| crystal | symmetry | system | functional | remark | result |
|---|---|---|---|---|---|
| NdBi2O4Cl | P4/mmm | - | r2SCAN | - | strongest infrared line 271 cm-1; strongest infrared line's intensity 4635 km/mol; total infrared intensity 7139 km/mol; highest polar longitudinal frequency 529 cm-1 |
| Co₂PtTe₆ | P-31m | (11-20) surface, 10.0 Å thick film | HSE03 | - | calculated band gap 0.00 eV |
| Fm-3m Fe3Al(111) on Fm-3m Pb(111) | - | - | r²SCAN+rVV10 | - | work of separation 1.94 J/m²; shortest distance across 2.69 Å; contact potential 0.112 eV |
| Y₅Bi₄Se | R-3m | - | r²SCAN+rVV10 | - | shear modulus 39 GPa; Young's modulus 98 GPa |
| C10H19Cl2N5O2 | P21 | - | r²SCAN+rVV10 shifted to the HSE06 gap | - | onset of direct absorption at 1 per μm 5.82 eV; calculated onset above band gap 0.00 eV; onset of direct absorption at 10 per μm 5.86 eV; direct absorption at 589 nm 0.00 per μm; efficiency of an ideal solar cell 0.5 μm thick by direct absorption 0.0 % |
| K3ScCl6 | R-3 | +0.8% uniaxial strain along [0001] | PBEsol | without LO-TO splitting | highest zone-center phonon 285 cm⁻¹ |
| Ni₂AgIn | P4/mmm | - | RPA@r²SCAN | - | formation energy 0.01 eV per atom |
| ScZrP | P-62m | - | r2SCAN | - | unscreened plasma energy of free electrons 2.79 eV; least unscreened plasma energy over polarisations 1.83 eV; lowest plasmon 17.79 eV; sunlight absorbed by an opaque piece 48 %; daylight through a 10 nm film 21 %; width of hyperbolic range 0.00 eV |
| BaSrMnS₃ | Pnma | absolute temperature 600 K | r²SCAN+rVV10 | - | lattice thermal conductivity (a) 1.3 W/(m K); lattice thermal conductivity (b) 1.6 W/(m K); lattice thermal conductivity (c) 1.0 W/(m K) |
| C2H10O3S | P21/c | - | r²SCAN+rVV10 | - | electrons per atom (filled shells, S 3p) 2.7; band centre from the valence band top (filled shells, S 3p) -4.14 eV |
| La₅RuTe₄ | I4/m | - | r²SCAN+rVV10 | - | bulk modulus 53 GPa |
| ZrNi₄As₂ | P4₂/mnm | C interstitial (Cᵢ) | LDA | - | binding energy of one added C atom -2.38 eV; volume that one added C atom takes up 9.1 Å³; change of the cell's net moment with one C atom added 0.00 μB |